Simulation summary

Pb2Sn7Te10 (space group P4/mmm) was studied in r2SCAN+rVV10, where its total magnetic moment equals 0.00 μB/formula unit. Within DFT-HSE06, VSi2I6 (space group C2/m) (remark: another spin order may be lower) is found to have a total magnetic moment of 3.00 μB/formula unit. Ru4Si3 (space group Pnma) was studied in DFT-r2SCAN, where its total magnetic moment equals 0.00 μB/formula unit. Sr3Fe2O4Cl2 (space group I4/mmm) was studied in DFT-r2SCAN, where its total magnetic moment equals 0.00 μB/formula unit.